First-principles data

defect chalcopyrite CdIn2Se4 by DFT-PBE => unit cell volume (14 atoms) 422.0 Å³
Cu5InSb (P4/mmm) by BEEF-vdW => volume of the unit cell (7 atoms) 115.8 Å³
Mo2SeTe3 (Pm) by rVV10 => unit-cell volume 154.6 Å³, number of formula units Z 1, volume per atom 25.77 Å³
B5GaN4Sb2 (Amm2) by PBE+D3(BJ) => cell volume V (24 atoms) 303.3 Å³
La3Fe4Si2B2I (I-4m2) by DFT (r2SCAN) => unit cell volume (24 atoms) 459.6 Å³
Fe4PtPd3 (P4/mmm) by EAM (force field) => unit-cell volume 105.7 Å³, number of atoms in the cell 8
CuGaGeZr6 (P-6) by DFT (r2SCAN) => volume of the unit cell 180.9 Å³, number of formula units Z 1
CsTlCu2Ti2Se6 (Pm) by PET-OMAD-S (machine-learned potential) => cell volume (Z = 1) 281.8 Å³
AgYZn4 (P6/mmm) by hybrid DFT (HSE06) => volume of the unit cell 108.4 Å³, number of atoms in the cell 6, volume per atom 18.06 Å³
Ba2O3V (C2/m) by HISS => volume of the unit cell (Z = 2) 196.4 Å³
BNZr4 (P4122) by DFT (r2SCAN) => cell volume (24 atoms) 422.4 Å³
Ga2O5Sr2 (Pbam) by DFT (r2SCAN) => unit cell volume (18 atoms) 229.9 Å³
NiRh2Zn4 (I4/mmm) by DFT-PBEsol => unit cell volume (14 atoms) 195.7 Å³
beta-Ga2O3 (C2/m) by DFT-PBEsol => unit-cell volume 211.2 Å³, number of atoms in the cell 20, volume per atom 10.56 Å³
MnTe2Ti (Pbcn) by r2SCAN+rVV10 => volume of the conventional unit cell (16 atoms) 378.9 Å³
Bi3Mg4O14Sb (C2/m) by SevenNet-l3i5 (machine-learned potential) => volume of the unit cell (Z = 2) 562.3 Å³
HgPbS2 (P-4m2) by DFT (LDA) => unit cell volume (4 atoms) 115.1 Å³, volume per atom 28.77 Å³
Cd2La (Fd-3m) by r2SCAN+SOC => unit cell volume 624.3 Å³, number of formula units Z 8
O3SnZr (Pnma) by r2SCAN+rVV10 => volume of the unit cell 285.8 Å³, number of atoms in the cell 20
ClNa by DFT-PBEsol => unit cell volume 176.0 Å³, number of formula units Z 4, volume per atom 21.99 Å³
TmRhSi3 (I4mm) by DFT (r2SCAN) => unit cell volume (10 atoms) 165.1 Å³
Br9Cs3PbSn2 (P-3m1) by DFT-PBEsol => unit-cell volume (15 atoms) 583.7 Å³, volume per atom 38.91 Å³
As2CdF12O4S2 (Fdd2) by DFT (r2SCAN) => unit cell volume (Z = 8) 2293 Å³
As3Ge3K (Pnma) by r2SCANh => cell volume 753.5 Å³, number of atoms in the cell 28
Ag2CaZn9 (R-3m) by DFT (r2SCAN) => cell volume (hexagonal axes, Z = 3) 570.2 Å³
AlPt3Zn2 (P4/mmm) by DFT-PBE => cell volume 87.49 Å³, number of atoms in the cell 6
CsNiMo2O8 (P-3) by PBE+U => unit cell volume 230.4 Å³, number of formula units Z 1
As2CuLuZn (P2/m) by DFT (r2SCAN) => unit cell volume 187.8 Å³, number of atoms in the cell 10, volume per atom 18.78 Å³
Al2Ti3Zn (Cmmm) by TM => unit-cell volume (12 atoms) 186.5 Å³
F6Mn2V (P-31m) by DFT-PBE => conventional cell volume 115.6 Å³, number of atoms in the cell 9, volume per atom 12.85 Å³
Cs3HoS3 (C2/m) by r2SCAN+rVV10 => conventional cell volume 1102 Å³, number of formula units Z 4
LuReSi (Pnma) by DFT (r2SCAN) => unit cell volume (Z = 4) 204.0 Å³